Simulation summary

r²SCAN+rVV10 predicts that CsLiCu2Cl4 (I222) has a computed minimum vertical gap between the valence and conduction bands of 3.25 eV.
GW (G0W0@r²SCAN) predicts that Ag2 B2 S1 Se3 (C2, monoclinic) has a computed minimum vertical gap between the valence and conduction bands of 2.78 eV, a renormalisation factor Z at the valence-band maximum of 0.78, a quasiparticle renormalization factor Z at the CBM of 0.81, a computed band gap with SOC of 2.75 eV and a computed minimum direct band gap with spin-orbit coupling of 2.75 eV.
HSE predicts that Ba3 Cl2 O5 Tm2 (I4/mmm, tetragonal) (remark: 4f levels left out) has a computed minimum vertical gap between the valence and conduction bands of 5.27 eV.
HSE06+D3 gives Au2 Hg1 Se2 Sn1 Te2 (C2, monoclinic) a computed minimum vertical gap between the valence and conduction bands of 1.72 eV, a computed band gap with SOC of 1.39 eV, a density of 8.48 g/cm3 and a formation energy with respect to competing phases of 122 meV/atom.